According to HSE06 + spin-orbit coupling, holes in InGa2Sb3 in Cc has a highest power factor normalised by the relaxation time at 900 K with a Seebeck coefficient of magnitude no less than 100 microvolts per K of 24 ×10¹⁰ W/(m K² s).